Compound; Symmetry; Method; Result
Ti2GeO6; #72; r2SCAN meta-GGA; "electric field gradient Vzz at Ti -1.36 ×10²¹ V/m²; EFG asymmetry parameter η at the Ti site 0.88; absolute value of eQV_zz/h at the titanium nucleus 8.15 MHz; Ti NQR frequency ν_NQR (highest line) 1.60 MHz; electric field gradient Vzz at Ge 0.42 ×10²¹ V/m²; EFG asymmetry parameter η at the Ge site 0.62"
kagome-staircase Ni3V2O8; -; r²SCAN+U; "electric field gradient Vzz at V -2.06 ×10²¹ V/m²; EFG asymmetry parameter η at the V site 0.66; absolute value of eQV_zz/h at the vanadium nucleus 2.58 MHz; V NQR frequency ν_NQR (highest line) 0.528 MHz"
ScIr7; #225; r2SCAN meta-GGA; electric field gradient Vzz at Sc 0.00 ×10²¹ V/m²
Y2TaRu3; Cmmm; r2SCAN meta-GGA; "electric field gradient Vzz at Ta 1.33 ×10²¹ V/m²; EFG asymmetry parameter η at the Ta site 0.14; absolute value of eQV_zz/h at the tantalum nucleus 102 MHz; Ta NQR frequency ν_NQR (highest line) 21.9 MHz"
C12H13NO6; #2; r²SCAN+rVV10; "electric field gradient Vzz at N -4.82 ×10²¹ V/m²; EFG asymmetry parameter η at the N site 0.60; absolute value of eQV_zz/h at the nitrogen nucleus 2.38 MHz; N NQR frequency ν_NQR (highest line) 2.14 MHz"
YMnTeO6; C2/c; r²SCAN+U; "electric field gradient Vzz at Te 6.58 ×10²¹ V/m²; EFG asymmetry parameter η at the Te site 0.10"
FeSbS; #61; r2SCAN meta-GGA; "electric field gradient Vzz at Fe -6.43 ×10²¹ V/m²; EFG asymmetry parameter η at the Fe site 0.14; electric field gradient Vzz at Sb 35.6 ×10²¹ V/m²; EFG asymmetry parameter η at the Sb site 0.18; absolute value of eQV_zz/h at the antimony nucleus 467 MHz; Sb NQR frequency ν_NQR (highest line) 139 MHz"
La2Mg4CuAg; #38; r2SCAN meta-GGA; "electric field gradient Vzz at Cu 5.94 ×10²¹ V/m²; EFG asymmetry parameter η at the Cu site 0.07; absolute value of eQV_zz/h at the copper nucleus 31.6 MHz; Cu NQR frequency ν_NQR (highest line) 15.8 MHz; electric field gradient Vzz at Ag 13.3 ×10²¹ V/m²; EFG asymmetry parameter η at the Ag site 0.10"
MgHfAgIn; #99; r2SCAN meta-GGA; "electric field gradient Vzz at Mg 0.13 ×10²¹ V/m²; EFG asymmetry parameter η at the Mg site 0.00; absolute value of eQV_zz/h at the magnesium nucleus 0.627 MHz; Mg NQR frequency ν_NQR (highest line) 0.188 MHz; electric field gradient Vzz at Hf 11.4 ×10²¹ V/m²; EFG asymmetry parameter η at the Hf site 0.00"
CsGaNpBr6; P312; r²SCAN+U; "electric field gradient Vzz at Cs -1.70 ×10²¹ V/m²; EFG asymmetry parameter η at the Cs site 0.00; absolute value of eQV_zz/h at the cesium nucleus 0.141 MHz; Cs NQR frequency ν_NQR (highest line) 0.030 MHz; electric field gradient Vzz at Ga 0.41 ×10²¹ V/m²; EFG asymmetry parameter η at the Ga site 0.00"
ScRh4ZnIn2; #123; r2SCAN meta-GGA; "electric field gradient Vzz at Zn 0.18 ×10²¹ V/m²; EFG asymmetry parameter η at the Zn site 0.00; absolute value of eQV_zz/h at the zinc nucleus 0.532 MHz; Zn NQR frequency ν_NQR (highest line) 0.160 MHz"
TaNiSe5; #63; r²SCAN+rVV10; "electric field gradient Vzz at Ni -0.84 ×10²¹ V/m²; EFG asymmetry parameter η at the Ni site 0.64; absolute value of eQV_zz/h at the nickel nucleus 3.29 MHz; Ni NQR frequency ν_NQR (highest line) 1.75 MHz; electric field gradient Vzz at Ta -4.52 ×10²¹ V/m²; EFG asymmetry parameter η at the Ta site 0.36"
Pd12Sn3As; #123; r2SCAN meta-GGA; "electric field gradient Vzz at As 1.16 ×10²¹ V/m²; EFG asymmetry parameter η at the As site 0.00; absolute value of eQV_zz/h at the arsenic nucleus 8.74 MHz; As NQR frequency ν_NQR (highest line) 4.37 MHz"
Sr2Rh5InB2; P4/mbm; r2SCAN meta-GGA; "electric field gradient Vzz at Sr 15.7 ×10²¹ V/m²; EFG asymmetry parameter η at the Sr site 0.24; absolute value of eQV_zz/h at the strontium nucleus 116 MHz; Sr NQR frequency ν_NQR (highest line) 19.2 MHz; electric field gradient Vzz at In 8.73 ×10²¹ V/m²; EFG asymmetry parameter η at the In site 0.00"
CsNa4Au3F12; Im-3; r2SCAN meta-GGA; "electric field gradient Vzz at Cs 0.00 ×10²¹ V/m²; electric field gradient Vzz at Na 0.53 ×10²¹ V/m²; EFG asymmetry parameter η at the Na site 0.00; absolute value of eQV_zz/h at the sodium nucleus 1.34 MHz; Na NQR frequency ν_NQR (highest line) 0.668 MHz; electric field gradient Vzz at F 15.4 ×10²¹ V/m²"
Ta4AlC2As; #187; r2SCAN meta-GGA; "electric field gradient Vzz at Al -4.28 ×10²¹ V/m²; EFG asymmetry parameter η at the Al site 0.00; absolute value of eQV_zz/h at the aluminum nucleus 15.2 MHz; Al NQR frequency ν_NQR (highest line) 4.55 MHz; electric field gradient Vzz at C 0.13 ×10²¹ V/m²; EFG asymmetry parameter η at the C site 0.00"
K4Au2IBr; P2/m; r²SCAN+rVV10; "electric field gradient Vzz at I 2.15 ×10²¹ V/m²; EFG asymmetry parameter η at the I site 0.98; absolute value of eQV_zz/h at the iodine nucleus 35.8 MHz; I NQR frequency ν_NQR (highest line) 9.51 MHz; electric field gradient Vzz at Br 1.48 ×10²¹ V/m²; EFG asymmetry parameter η at the Br site 0.96"
YCoSn3; #65; r2SCAN meta-GGA; "electric field gradient Vzz at Y 1.96 ×10²¹ V/m²; EFG asymmetry parameter η at the Y site 0.53; electric field gradient Vzz at Co -2.33 ×10²¹ V/m²; EFG asymmetry parameter η at the Co site 0.01; absolute value of eQV_zz/h at the cobalt nucleus 23.7 MHz; Co NQR frequency ν_NQR (highest line) 5.08 MHz"
YScNiRu; P4mm; r2SCAN meta-GGA; "electric field gradient Vzz at Y -0.25 ×10²¹ V/m²; EFG asymmetry parameter η at the Y site 0.00; electric field gradient Vzz at Sc 2.18 ×10²¹ V/m²; EFG asymmetry parameter η at the Sc site 0.00; absolute value of eQV_zz/h at the scandium nucleus 11.6 MHz; Sc NQR frequency ν_NQR (highest line) 2.48 MHz"
WFeRu2; P4/mmm; r2SCAN meta-GGA; "electric field gradient Vzz at Fe 3.99 ×10²¹ V/m²; EFG asymmetry parameter η at the Fe site 0.00; electric field gradient Vzz at Ru 5.26 ×10²¹ V/m²; EFG asymmetry parameter η at the Ru site 0.42; absolute value of eQV_zz/h at the ruthenium nucleus 58.6 MHz; Ru NQR frequency ν_NQR (highest line) 17.0 MHz"
Sr(OH)2·H2O; Pmc21; r²SCAN+rVV10; "electric field gradient Vzz at Sr 4.43 ×10²¹ V/m²; EFG asymmetry parameter η at the Sr site 0.71; absolute value of eQV_zz/h at the strontium nucleus 32.7 MHz; Sr NQR frequency ν_NQR (highest line) 5.21 MHz"
C15H7BBr4F2N2; #15; r²SCAN+rVV10; "electric field gradient Vzz at B 0.028 ×10²¹ V/m²; EFG asymmetry parameter η at the B site 0.87; absolute value of eQV_zz/h at the boron nucleus 0.027 MHz; B NQR frequency ν_NQR (highest line) 0.015 MHz; electric field gradient Vzz at N 4.51 ×10²¹ V/m²; EFG asymmetry parameter η at the N site 0.57"
Cs2Li2TiS4; #132; r²SCAN+rVV10; "electric field gradient Vzz at S 1.04 ×10²¹ V/m²; EFG asymmetry parameter η at the S site 0.35; absolute value of eQV_zz/h at the sulfur nucleus 1.74 MHz; S NQR frequency ν_NQR (highest line) 0.888 MHz"
YZn3As3; Ama2; r2SCAN meta-GGA; "electric field gradient Vzz at Y 1.86 ×10²¹ V/m²; EFG asymmetry parameter η at the Y site 0.01"